Computed values

Po1 S1 Sr2 in P4/mmm, No. 123; DFT (r2SCAN); Hill shear modulus 25.16 GPa; VRH Young's modulus 61.93 GPa; highest Γ-point phonon frequency of the simulation cell 162.8 cm⁻¹; alloy formation enthalpy from the Fm-3m parent compounds SrPo and SrS 150.8 meV per atom; VRH Poisson's ratio 0.230; aggregate compressional wave velocity V_P 3.777 km s⁻¹
NaCdP in P63/mmc; PET-OMAD-S (machine-learned potential); Hill shear modulus 18.54 GPa; VRH Young's modulus 46.65 GPa; C11 113.4 GPa; C12 56.24 GPa; C13 17.94 GPa; C33 16.85 GPa
Al4 As5 B2 P1 in P3m1, No. 156; DFT (PBEsol); Hill shear modulus 47.97 GPa; VRH Young's modulus 121.1 GPa; C11 147.5 GPa; C12 47.90 GPa; C13 41.76 GPa
Hf2Pt2TlSb in I-42d; PET-OMAD-S (machine-learned potential); Hill shear modulus 62.47 GPa; VRH Young's modulus 163.8 GPa; C11 213.9 GPa; C12 110.7 GPa; C13 109.2 GPa; C33 216.0 GPa
La2MgScNi4Ga4 in C2/m; PET-OMat-S (machine-learned potential); Hill shear modulus 28.31 GPa; VRH Young's modulus 76.13 GPa; highest Γ-point phonon frequency of the simulation cell 266.9 cm⁻¹; alloy formation enthalpy from the P-3m1 parent compounds LaScNi2Ga2 and LaMgNi2Ga2 5.695 meV per atom; VRH Poisson's ratio 0.345; aggregate compressional wave velocity V_P 4.304 km s⁻¹
Ga2 Se1 Si1 in Aem2, No. 39; DFT (PBEsol); Hill shear modulus 32.34 GPa; VRH Young's modulus 82.66 GPa; highest Γ-point phonon frequency of the simulation cell 413.8 cm⁻¹; ΔE relative to the I-42d configuration 21.99 meV per atom; VRH Poisson's ratio 0.278; aggregate compressional wave velocity V_P 4.901 km s⁻¹
Cl6 Cu2 Ge1 in R-3, No. 148; rVV10; Hill shear modulus 10.25 GPa; VRH Young's modulus 26.56 GPa; C11 52.06 GPa; C12 19.85 GPa; C13 6.94 GPa; C33 32.80 GPa
Cu2 Ga1 In1 S1 Se3 in P1, No. 1; DFT (PBEsol); Hill shear modulus 27.28 GPa; VRH Young's modulus 72.42 GPa; VRH Poisson's ratio 0.327; aggregate compressional wave velocity V_P 4.393 km s⁻¹; v_t (polycrystal) 2.225 km s⁻¹; elastic-constant Debye temperature T_D 265.5 K
Co1 Ni2 Pt1 in P4/mmm, No. 123; MACE-MPA-0 (machine-learned potential); Hill shear modulus 104.9 GPa; VRH Young's modulus 270.2 GPa; C11 307.0 GPa; C12 165.6 GPa; C13 162.5 GPa; C33 317.8 GPa
Ag3Cu in P4/mmm; PET-OMAD-S (machine-learned potential); Hill shear modulus 38.02 GPa; VRH Young's modulus 103.1 GPa; C11 178.8 GPa; C12 75.05 GPa; C13 106.6 GPa; C33 143.7 GPa
LiScIrAs in F-43m; MACE-MPA-0 (machine-learned potential); Hill shear modulus 44.17 GPa; VRH Young's modulus 121.4 GPa; C11 188.2 GPa; C12 146.6 GPa; C44 72.75 GPa; VRH Poisson's ratio 0.374
ordered Hf0.25Ti0.75Zn in I4/mmm, No. 139; SevenNet-l3i5 (machine-learned potential) (remark: doubtful: it relaxed to a cell whose proportions differ from the given one's by over 8%); Hill shear modulus 31.40 GPa; VRH Young's modulus 86.11 GPa; highest Γ-point phonon frequency of the simulation cell 245.3 cm⁻¹; alloy formation enthalpy from the P4/mmm parent compounds TiZn and HfZn 30.74 meV per atom; VRH Poisson's ratio 0.371
Al1 Rb1 Te2 in I4/mcm, No. 140; PET-MAD-S 1.6 (machine-learned potential); Hill shear modulus 11.96 GPa; VRH Young's modulus 29.91 GPa; C11 32.36 GPa; C12 13.40 GPa; C13 8.31 GPa; C33 58.52 GPa
Cd2Ge2PSbAs2 in C2; DFT (PBEsol); Hill shear modulus 27.49 GPa; VRH Young's modulus 71.45 GPa; highest Γ-point phonon frequency of the simulation cell 346.5 cm⁻¹; VRH Poisson's ratio 0.299; aggregate compressional wave velocity V_P 4.195 km s⁻¹; v_t (polycrystal) 2.244 km s⁻¹
Cu1 Ni2 Ta1 in Pmmm, No. 47; EAM (force field) (remark: doubtful: it relaxed to a cell whose proportions differ from the given one's by over 8%); Hill shear modulus 64.01 GPa; VRH Young's modulus 169.2 GPa; VRH Poisson's ratio 0.322; aggregate compressional wave velocity V_P 4.461 km s⁻¹; v_t (polycrystal) 2.288 km s⁻¹; elastic-constant Debye temperature T_D 330.7 K
copper(II) metavanadate (CuV2O6) in Amm2, No. 38; MACE-MPA-0+D3(BJ) (machine-learned potential); Hill shear modulus 20.77 GPa; VRH Young's modulus 55.84 GPa; VRH Poisson's ratio 0.344; aggregate compressional wave velocity V_P 5.203 km s⁻¹; v_t (polycrystal) 2.536 km s⁻¹; elastic-constant Debye temperature T_D 344.4 K